{"compound": "Ga2IrRhLa", "space_group": "P4/nmm", "method": "DFT (r2SCAN)", "principal EFG component Vzz at the La site [×10²¹ V/m²]": 1.08, "La quadrupolar asymmetry parameter ηQ": 0.00, "La quadrupolar coupling magnitude [MHz]": 5.38, "highest nuclear quadrupole resonance frequency of lanthanum [MHz]": 1.15, "principal EFG component Vzz at the Rh site [×10²¹ V/m²]": 11.5, "Rh quadrupolar asymmetry parameter ηQ": 0.00}
{"compound": "PtFe3Mn", "space_group": "I4mm", "method": "DFT (PBEsol)", "unit cell dimension a [Å]": 2.859, "unit-cell parameter c [Å]": 14.93, "ρ_calc [g/cm^3]": 11.36, "mean nearest-neighbour (NN) spacing [Å]": 2.478}